First-principles data

SevenNet-l3i5+D3(BJ) (machine-learned potential) predicts that Bi4 O1 S1 Te4 (P2/m) has a unit-cell volume (10 atoms) of 283.5 Å³.
PBEsol+D3 gives bcc strontium a unit cell volume of 101.9 Å³ and a number of atoms in the cell of 2.